Computed values

| Crystal | Space group | Method | Remark | Net magnetic moment per formula unit [μB] |
|---|---|---|---|---|
| Ti₃Ge₂ | P4/mbm | r2SCAN meta-GGA | the magnetic order is undecided | 0.00 |